DFT results

At the Boltzmann equation in PBEsol level, TlGaTe2 [I4/mcm, #140] (temperature: 300) shows an isotropic average of κph at T = 300 K from the Peierls-Boltzmann equation at the PBEsol level of 0.54 W m-1 K-1, a PBEsol Boltzmann-transport lattice thermal conductivity κl along the lowest-κ direction at 300 K of 0.29 W m-1 K-1, a ratio of κph in the most conductive direction to that in the least conductive (300 K, Boltzmann equation, PBEsol) of 3.53, a phonon ⟨Γ/ω⟩ at 300 K (PBEsol, BTE) of 7.65 % and a relative contribution of phonon coherences to the lattice thermal conductivity at 300 K (BTE, PBEsol) of 13.40 %. As measured, it has a thermal conductivity of 0.5 W/(m K) (TlSe type).